Computed values

With r2SCAN, we obtain for MnScB2 in Pnma (spin polarisation off) a mass per unit volume of 4.96 g/cc, a cohesive energy of 5.48 eV/atom and a DOS(EF) of 0.123 per eV per atom.